Simulation summary

[r2SCAN meta-GGA] monoclinic CFe2La2Si2 (C2/m, No. 12) (remark: The state that began with all its spins parallel has lost its moments, and lies 81 meV per spin above this order in r2SCAN, which is far less than parallel spins do in the model. So its spins don't follow the model, and none of these values can be relied on): average iron spin moment with its induced spin polarisation included = 1.55 Bohr magnetons
[r2SCAN meta-GGA] LaCuNb2O7Br (P4/mmm): average copper spin moment with its induced spin polarisation included = 0.85 Bohr magnetons
[r²SCAN+U] tetragonal Ge2MnO6 (P42/mnm, No. 136): average manganese spin moment with its induced spin polarisation included = 3 Bohr magnetons
[r²SCAN+U] tetragonal MnO6PtSn (P42nm, No. 102): average manganese spin moment with its induced spin polarisation included = 3 Bohr magnetons